Simulation summary

Task: estimate the r²SCAN+rVV10 result for Fm-3m Pd(111) on C2/m CuNbO3(021).
Answer: shortest nearest-neighbour distance across the interface 2.07 Å and interfacial dipole energy -0.0554 eV

Q: What does MS-PBEl give for tetragonal La3Cr2N6 in I4/mmm (antiferromagnetic order between adjacent (100) planes) (remark: doubtful: a label or description may not fit the structure that was computed)?
A: The maximum spin magnetic moment on a single atom is 1.495 Bohr magnetons.